DFT results

Formula  Space group  System  Functional  Remark  Result  experiment
cubic In4Sb3Bi  P-43m  -  DFT (r2SCAN)  -  lattice constant a 6.608 Å; density 5.949 g/cm³; mean distance to the nearest neighbour 2.855 Å; shortest distance from In to its first shell of neighbours 2.849 Å; longest distance from In to its first shell of neighbours 2.898 Å  -
orthorhombic Rb2VCl3F  Immm  -  hybrid DFT (HSE06)  -  computed band gap 3.99 eV  -
orthorhombic BaCaZnAs2  Cmc21  -  r2SCAN+rVV10 and r2SCAN  signs depend on the cell's orientation  piezoelectric stress coefficient (e15) 0.18 C/m²; piezoelectric stress coefficient (e24) 0.34 C/m²; piezoelectric stress coefficient (e31) 0.24 C/m²; piezoelectric stress coefficient (e32) 0.68 C/m²; piezoelectric stress coefficient (e33) -1.02 C/m²  -
monoclinic K2ErSbTe4  P2/m  -  r2SCAN+rVV10  -  hole mass (along a) 0.46 m_e; hole mass (along b) 1.0 m_e; hole mass (normal to the ab plane) 10 m_e  -
tetragonal TlGd(PO4)2  I-4m2  -  r2SCAN + SOC  -  spin magnetisation 0.56 T  -
tetragonal Ba2PdAl7  P-4m2  -  DFT (r2SCAN)  -  permittivity at 633 nm (ε1) 0.47; permittivity at 633 nm (ε2) 27  -
tetragonal Ca3YCo8P8  P4/mmm  -  DFT (r2SCAN)  -  mean Bader basin volume (Ca) 11.9 Å³; mean Bader basin volume (Y) 13.7 Å³; mean Bader basin volume (Co) 11.6 Å³; mean Bader basin volume (P) 17.0 Å³  -
YScGa  -  (100) film, about 8 Å thick (on the ordered crystal's own axes), with Cd for the outermost Ga  HSEsol  -  work function 3.68 eV  -
orthorhombic Cs2P2SO5  Imm2  under biaxial strain of +2% in the (001) plane  HSE06+BSE  -  binding energy of the lowest direct exciton 2.490 eV; refractive index at 589 nm with excitons 1.676  -
cubic LiRu3C  Pm-3m  -  DFT (PBEsol)  without LO-TO splitting  highest zone-center phonon frequency 569 cm⁻¹  -
NaScPo2  R-3m  -  r2SCAN+rVV10  -  field gradient Vzz (Na) -0.102 ×10²¹ V/m²; field gradient's asymmetry (Na) 0.00; quadrupole coupling size (Na) 0.257 MHz; highest NQR line (Na) 0.129 MHz; field gradient Vzz (Sc) -0.41 ×10²¹ V/m²; field gradient's asymmetry (Sc) 0.00  -
rhombohedral Rb2Nb6VCl18  R-3  -  r2SCAN+U  -  magnetisation 0.056 T  -
monoclinic titanyl sulfate  C2/c  -  DFT (r2SCAN)  -  formation energy -2.22 eV per atom  TiO(SO4) (phase not stated): formation enthalpy -1637 kJ/mol (298 K)
CsRbRu2S4  Cm  -  r2SCAN+rVV10 shifted to the HSE06 gap  -  computed onset above band gap 0.20 eV; onset of direct absorption at 10 per μm 1.24 eV; efficiency of an ideal solar cell 0.5 μm thick by direct absorption 26.0 %  -
SrTa2O6  Pnma  -  r2SCAN+rVV10, corrected for spin-orbit coupling  -  formation energy -3.34 eV per atom  -
barite (barium sulfate)  -  (001) surface plane  DFT (r2SCAN)  -  surface energy 0.41 J/m²  -
orthorhombic GaSBr  Pmn21  -  r2SCAN+rVV10  -  hole density of states mass 2.2 m_e; effective density of valence states at 300 K 8e+19 per cm³; distance to the next valence band 0.26 eV  -
amorphous Si52Al48 oxynitride with 20% N  -  -  r2SCAN+rVV10  a learned potential made the glass  density 2.785 g/cm³; Young's modulus 122.759 GPa; mean coordination of the cations 4.191; mean bond length 1.739 Å; formation energy -2.625 eV/atom  -
antiperovskite K3OI(110) deposited on fluorite calcium fluoride (110)  -  -  r2SCAN+rVV10 with HSE06 band edges  -  valence offset (film less substrate) 6.25 eV; conduction offset (film less substrate) -0.89 eV  -
C5H4CoNO3P  P21/c  -  r2SCAN+rVV10  -  magnetisation 0.11 T  -
Zn3Al3Ga2  R-3m  -  HISS  doubtful: it relaxed to a cell whose proportions differ from the given one's by over 8%  volume 15.9 Å³ per atom  -
TaV2N3  P4/mmm  -  hybrid DFT (HSE06)  -  lowest optical phonon at the zone centre (negative if imaginary) -240.8 cm⁻¹  -
Ba2Pt5Ag5  Pmmm  -  DFT (r2SCAN)  -  volume 20.5 Å³ per atom  -
cubic ZrCoPdIn  F-43m  -  DFT (r2SCAN)  -  mean Bader basin volume (Zr) 13.9 Å³; mean Bader basin volume (Co) 15.8 Å³; mean Bader basin volume (Pd) 20.2 Å³; mean Bader basin volume (In) 17.9 Å³  -